zinc-blende gallium nitride, (001)-plane biaxial strain: -0.8% by rMS-RPBEl -> energy relative to the unstrained structure 0.663 meV/atom, average in-plane stress (σ_xx + σ_yy)/2 (tensile > 0) -1.164 GPa